Computed values

(10-12)-oriented Y3As2Te surface in P-3m1, No. 164, top layer Y, then YAs2Te / r2SCAN+rVV10 / surface energy 0.83 J/m2